First-principles data

We ran DFT (PBE) on Sn2GeSi3N8 [Pm] and found that its cell volume V is 180.6 Å³, its number of atoms in the cell is 14 and its volume per atom is 12.90 Å³.